Simulation summary

formula & space group & method & E(VB) − E(VB−1) [eV] \\
\hline
KNaMoO2F4 & P4/nmm & r2SCAN & 0.00 \\
open-framework Si (Si24) & Cmcm & r2SCAN & 0.07 \\
O8Pt3Sr2 & #12 & r2SCAN & 0.23 \\
C16H12N2S3 & #2 & r²SCAN+rVV10 & 0.05 \\
C2H7O2N3 & P-1 & r²SCAN+rVV10 & 0.18 \\
F6HfSr & #67 & r2SCAN & 0.00 \\
CdKNaO2 & #12 & r2SCAN & 0.02 \\
K2TeClF5 & P21/c & r2SCAN & 0.00 \\